DFT results

Compound; Symmetry; Theory; Net moment [μB/formula unit]
AgH2F4; P21/c, monoclinic; r²SCAN; 0.00